MACE-MPA-0 (machine-learned potential) predicts that Nb3P2 [P4/mbm] has a cell volume of 150.5 Å³ and a number of atoms in the cell of 10.

WC predicts that MgHgS2 [P-4m2] has a cell volume of 97.73 Å³ and a number of formula units Z of 1.

GGA-PBEsol gives MgCdZnSnS4 [I-4] a cell volume (Z = 2) of 389.9 Å³ and a volume per atom of 24.37 Å³.

SCAN predicts that anti-CdI2-type Ta2C has a cell volume of 40.74 Å³ and a number of formula units Z of 1.

GGA-PBEsol predicts that Zn3Hg2S4Se [I-4m2] has a cell volume of 443.1 Å³ and a number of formula units Z of 2.

SCAN predicts that Zn3Al5 [Cmmm] has a cell volume (Z = 2) of 246.2 Å³.

GGA-PBEsol predicts that Mg4Zn3Ga [P4/mmm] has a cell volume of 141.2 Å³ and a number of atoms in the cell of 8.

SevenNet-l3i5 (machine-learned potential) gives NbRuCo3Cu3 [P-4m2] a cell volume (8 atoms) of 98.66 Å³ and a volume per atom of 12.33 Å³.